triclinic Bi24Sb7Te48V in P1, #1 by r²SCAN+rVV10 → unit cell volume (Z = 1) 2842 Å³
monoclinic SSc6Se2Te3 in C2, #5 by r2SCAN meta-GGA → unit cell volume 545.9 Å³, number of atoms in the cell 24
CaLa3In8 in R3m by GGA-PBEsol → cell volume V (hexagonal axes, Z = 3) 944.9 Å³
orthorhombic BaGe4Ni2SrZn2 in C222, #21 by r2SCAN meta-GGA → cell volume (20 atoms) 388.9 Å³
orthorhombic Cs2S4SiZn in Imm2, #44 by r²SCAN+rVV10 → cell volume V (Z = 2) 470.4 Å³, volume per atom 29.40 Å³
monoclinic AcBiK2S4 in P2/m, #10 by GGA-PBEsol → cell volume 227.3 Å³, number of atoms in the cell 8, volume per atom 28.41 Å³
tetragonal CaSbZr in I4/mmm, #139 by r2SCAN meta-GGA → conventional cell volume (Z = 4) 322.9 Å³, volume per atom 26.91 Å³
Ru3Al5 in Cmm2 by GGA-PBEsol (remark: doubtful: it relaxed to a cell whose proportions differ from the given one's by over 8%) → unit-cell volume 221.9 Å³, number of atoms in the cell 16
Rb2MgCdBr6 in P4/m by r2SCAN meta-GGA → unit cell volume 314.3 Å³, number of formula units Z 1
tetragonal LaO8TaTi2 in I-4m2, #119 by GGA-PBEsol → cell volume V 312.2 Å³, number of atoms in the cell 24
cubic MnPtSi in F-43m, #216 by GGA-PBEsol → unit cell volume 188.9 Å³, number of atoms in the cell 12
Mg8V15O29(BO3) in P1 by r²SCAN+U → volume of the unit cell (Z = 1) 598.6 Å³
tetragonal CaFe2N3Sc in P42/mmc, #131 by r2SCAN meta-GGA → unit cell volume 186.2 Å³, number of atoms in the cell 14
monoclinic Ge4Ni3Ru in Pm, #6 by GGA-PBEsol → conventional cell volume 108.0 Å³, number of atoms in the cell 8
Cs2Li3GaS4 in Ibam by r2SCAN meta-GGA → unit cell volume (40 atoms) 952.4 Å³, volume per atom 23.81 Å³
LaLuAl2O6 in P4/mmm by r2SCAN meta-GGA → volume of the conventional unit cell (Z = 1) 103.1 Å³